Simulation summary

With DFT-r2SCAN, we obtain for Sc₄TiAs₅ (I4/m, #87) a mean interband ε2 from 800 to 2500 nm of 13.
With r2SCAN+U, we obtain for Bi₂FeSnO₆ (P2₁/c, #14) (T/K = 300) a frequency below which heat is carried (50%) of 46 cm-1 and a frequency below which heat is carried (90%) of 263 cm-1.
Calculations on Li₂ZnGe (F-43m, #216) with DFT-r2SCAN yield an energy above hull of 25 meV/atom, a cohesive energy of 2.49 eV/atom and a density of 4.45 g/cm³. In the lab, Li2ZnGe (low-temperature β, Li2ZnSi type, P-3m1) shows a density of 3.77 g/cm³ (X-ray density, X-ray diffraction).
Calculations on Zr₂FeCo₃ (R-3m, #166) with DFT-r2SCAN yield a states at the Fermi level per eV per atom of its element (Zr 4d) of 0.83, a states at the Fermi level per eV per atom of its element (Fe 3d) of 0.37 and a states at the Fermi level per eV per atom of its element (Co 3d) of 0.57.
Calculations on CH7ClCuN2O6 (Pnma) with r2SCAN+rVV10 yield an electron mass (along b) of 4.0 m_e and an electron mass (along a) of 37 m_e.
Calculations on InTaSe₄ (P2/c, #13) (+1% axial strain in the [100] direction) with mBEEF yield a density of states within about 0.4 eV of the Fermi level of 0.127 states/eV per atom.
With DFT-HSE06, we obtain for GeO₂ (C2/m, #12) (+1% [001] uniaxial strain, lateral dimensions fixed) a mean electron effective mass of 0.49 electron masses.
With DFT-r2SCAN, we obtain for Ni₂CuZn₅ (I4/mmm, #139) a shear modulus of 48.8 GPa, a Young's modulus of 131 GPa, a Poisson ratio of 0.35, a density of 8.58 g/cm³, a hydrostatic bulk modulus of 142 GPa and a universal anisotropy index of 3.1.